Computed values

Within r2SCAN meta-GGA, ZnSeO4 (space group Pnma) is found to have a K_0 of 69 GPa. Within r2SCAN meta-GGA, La2Pt6Sn (space group C2/m) is found to have a K_0 of 149 GPa. Within r2SCAN+rVV10, SrAgBi (space group P63/mmc) is found to have a K_0 of 44 GPa. MnRuAl2 (space group P4/mmm) was studied in r2SCAN meta-GGA, where its K_0 equals 150 GPa. CaZn2 (space group Imma) was studied in rev-vdW-DF2, where its K_0 equals 47 GPa. Within SevenNet-l3i5 (machine-learned potential), YMn2B6 (space group Immm) is found to have a K_0 of 217 GPa. HfNi4As2 (space group P42/mnm) was studied in r2SCAN meta-GGA, where its K_0 equals 191 GPa. Within r2SCAN meta-GGA, Sc3Ni2Pd (space group P4/mmm) is found to have a K_0 of 118 GPa. LaNi2Cu2 (space group I4/mmm) was studied in r2SCAN meta-GGA, where its K_0 equals 107 GPa. Within r2SCAN meta-GGA, Ba4Ag3Si20 (space group Pm-3n) is found to have a K_0 of 76 GPa. Within r2SCAN meta-GGA, BaZnAsO (space group P-3m1) is found to have a K_0 of 65 GPa. W2MoCo2Si4 (space group P3m1) was studied in GGA-PBEsol, where its K_0 equals 201 GPa. Sc5Co4Pt (space group P4/mmm) was studied in r2SCAN meta-GGA, where its K_0 equals 108 GPa. PrMg2Ni9 (space group R-3m) was studied in r2SCAN meta-GGA, where its K_0 equals 143 GPa. TaV2Te6 (space group C2/m) was studied in r2SCAN+rVV10, where its K_0 equals 35 GPa. ZrNiSi2 (space group Cmcm) was studied in r2SCAN meta-GGA, where its K_0 equals 169 GPa. Within r2SCAN meta-GGA, Ca5Ni3 (space group I4/mcm) is found to have a K_0 of 38 GPa. Within r2SCAN meta-GGA, Sc6ON5 (space group C2/m) is found to have a K_0 of 210 GPa. Within r2SCAN+rVV10, Sc2S3 (space group R-3c) is found to have a K_0 of 90 GPa. Within r2SCAN meta-GGA, La2MgAu4Al3 (space group P-4m2) is found to have a K_0 of 93 GPa. SmTc2Si2 (space group I4/mmm) (spin polarisation off) was studied in r2SCAN meta-GGA, where its K_0 equals 145 GPa. TaNbSe3 (space group P21/m) was studied in r2SCAN meta-GGA, where its K_0 equals 68 GPa. ZrTa4Mn5 (space group P4/mmm) was studied in r2SCAN meta-GGA, where its K_0 equals 230 GPa. Within HSE06+D3(BJ), RbTaOI2Br2 (space group C2) is found to have a K_0 of 21 GPa.